Simulation summary

Task: estimate the r²SCAN, harmonic result for NiPt7Si4 (space group P-42m).
Answer: ratio of the lowest phonon gap's upper edge to its lower by r2SCAN (1 if there is no gap) 1.50, zero-point energy by r2SCAN 36.6 meV per atom and vibrational entropy at 298 K by r2SCAN 378 J/(mol K)

Q: What does r²SCAN, harmonic give for TaOsP (space group Pnma)?
A: The ratio of the lowest phonon gap's upper edge to its lower by r2SCAN (1 if there is no gap) is 1.59, the zero-point energy by r2SCAN is 38.8 meV per atom and the vibrational entropy at 298 K by r2SCAN is 91.8 J/(mol K).

Q: What does r²SCAN, harmonic give for TaCoSi (space group Pnma)?
A: The ratio of the lowest phonon gap's upper edge to its lower by r2SCAN (1 if there is no gap) is 1.06, the zero-point energy by r2SCAN is 48.5 meV per atom and the vibrational entropy at 298 K by r2SCAN is 72.9 J/(mol K).

Task: estimate the r²SCAN, harmonic result for Hf₂ReB₂ (space group P4/mbm).
Answer: ratio of the lowest phonon gap's upper edge to its lower by r2SCAN (1 if there is no gap) 2.19, zero-point energy by r2SCAN 57.4 meV per atom and vibrational entropy at 298 K by r2SCAN 114.0 J/(mol K)

Task: estimate the r²SCAN, harmonic result for Ta₃W₂B₁₂ (space group R3̄m).
Answer: ratio of the lowest phonon gap's upper edge to its lower by r2SCAN (1 if there is no gap) 2.17, zero-point energy by r2SCAN 94.0 meV per atom and vibrational entropy at 298 K by r2SCAN 236 J/(mol K)